Computed values

When BaCaSnP2 (Cmc2_1) is calculated with DFT (PBEsol), the unit-cell volume (Z = 4) is 547.5 Å³.

When GeTiO4 (Cmmm) is calculated with PET-OMAD-S (machine-learned potential), the unit-cell volume (12 atoms) is 118.7 Å³ and the volume per atom is 9.893 Å³.

We ran DFT (r2SCAN) on NaBa4Lu3H6O6 (R-3) and found that its unit cell volume (hexagonal axes, Z = 3) is 1035 Å³.

We ran DFT (PBE) on Mg3ZnO4 (P4/mmm) and found that its unit cell volume is 77.97 Å³ and its number of atoms in the cell is 8.

We ran MS2 on scheelite-type ZrGeO4 and found that its conventional cell volume is 251.0 Å³ and its number of atoms in the cell is 24.

We ran DFT-LDA on SnGeTe2 (Pm) and found that its unit cell volume (4 atoms) is 114.8 Å³.

We ran DFT (PBE) on AgF4 (R-3m) and found that its conventional cell volume (hexagonal axes, Z = 9) is 860.4 Å³ and its volume per atom is 19.12 Å³.

We ran DFT (r2SCAN) on Yb2CdS4 thiospinel and found that its unit cell volume is 1375 Å³ and its number of atoms in the cell is 56.